DFT results

We ran rVV10 on tetragonal As2BaMn2 [I4/mmm] and found that its unit cell volume (10 atoms) is 225.3 Å³.

We ran PBEsol on TiTaAlC [P-3m1] and found that its unit cell volume is 111.2 Å³, its number of formula units Z is 2 and its volume per atom is 13.89 Å³.

When TiPt2Ga [P63/mmc] is calculated with PBEsol, the unit cell volume (8 atoms) is 126.2 Å³.

When monoclinic Ba2BiO6Ta is calculated with MACE-MPA-0+D3(BJ) (machine-learned potential), the unit cell volume (Z = 2) is 320.6 Å³.

When monoclinic Cu9Ga2IrNi2Pt2 [P2/m] is calculated with r²SCAN+rVV10, the unit cell volume is 195.2 Å³ and the number of atoms in the cell is 16.

We ran vdW-DF-C09 on KScO2 [R-3m] and found that its unit cell volume (hexagonal axes, Z = 3) is 161.4 Å³.

We ran r2SCAN on orthorhombic AlLaO3 [Imma] and found that its unit cell volume (20 atoms) is 218.1 Å³ and its volume per atom is 10.91 Å³.

We ran r²SCAN+rVV10 on rock-salt CsH [Fm-3m] and found that its unit cell volume is 248.6 Å³ and its number of atoms in the cell is 8.